Calculated properties

Compound & Symmetry & Functional & Largest ω$_{LO}$ among the polar modes [1/cm] \\
\hline
LiH$_{4}$IO$_{6}$·H$_{2}$O & #2 & r2SCAN and r2SCAN+rVV10 & 3700 \\
VTe & #129 & r2SCAN+U+rVV10 and PBEsol+U & 260 \\
YAlSe$_{3}$ & #6 & r2SCAN and r2SCAN+rVV10 & 426 \\
Gd$_{5}$Lu$_{3}$O$_{12}$ & #24 & r2SCAN and HSE06 & 604 \\
ordered W$_{0.5}$Mo$_{0.5}$Te$_{1.5}$Se$_{0.5}$ & #187 & r2SCAN and r2SCAN+rVV10 & 296 \\
ZnBeS$_{2}$ & #31 & r²SCAN & 610 \\
Ag2ZnSiO4 & I-4 & r²SCAN & 947 \\
CuAuAl$_{2}$O$_{4}$ & #187 & r²SCAN & 851 \\
Sr$_{2}$YAlTe$_{5}$ & #36 & r2SCAN and r2SCAN+rVV10 & 363 \\
TiFeRhAl & #216 & r²SCAN & 359 \\
ordered Mg$_{0.8}$Cd$_{0.2}$S & #156 & r²SCAN & 423 \\
SrLaMnSnO$_{6}$ & #1 & r2SCAN+U and HSE06 & 720 \\
CsSb(PO4)2 & P-3 & r²SCAN & 1281 \\
Cs$_{4}$Mg$_{3}$H$_{10}$ & #64 & r²SCAN & 1265 \\
rubidium fluorosulfite & P2_1/m, #11 & r²SCAN & 1231 \\
BaSr$_{2}$Si$_{3}$O$_{9}$ & #2 & r²SCAN & 1093 \\
Na$_{2}$Fe(SO$_{4}$)F$_{3}$ & #11 & r2SCAN+U and HSE06 & 1269 \\
Dy$_{3}$CuSnS$_{7}$ & #173 & r²SCAN & 398 \\
BaY$_{2}$Se$_{4}$ & #62 & r2SCAN and r2SCAN+rVV10 & 247 \\
α-SrAl$_{2}$O$_{4}$ & - & r²SCAN & 938 \\
ZnCl$_{2}$ & #33 & r2SCAN and r2SCAN+rVV10 & 329 \\
ordered Sr$_{0.625}$Ca$_{0.375}$Te & #166 & r2SCAN and r2SCAN+rVV10 & 206 \\
NaGaO2 & Pna21 & r²SCAN & 768 \\
AgCoO$_{2}$ & #194 & r2SCAN+U & 711 \\
Tl$_{2}$C$_{2}$O$_{4}$ & #14 & r²SCAN & 1648 \\
MnTi$_{2}$S$_{6}$ & #164 & r2SCAN+U+rVV10 and HSE06 & 408 \\